{"formula": "cubic MoBaO3", "case": "uniaxial strain ∥ [111]: -2%", "xc": "LDA", "electronic density of states near the Fermi level (within about 0.2 eV) [states/eV per atom]": 0.377}
{"formula": "CaMgBi2", "sg": "P4/nmm", "xc": "r²SCAN+rVV10", "modulus of elasticity in shear [GPa]": 24.1, "E [GPa]": 59.4, "Poisson's ratio σ": 0.23, "ρ_calc [g/cc]": 6.81, "bulk modulus [GPa]": 35.9, "universal anisotropy index (5G_V/GR + KV/KR − 6)": 0.38}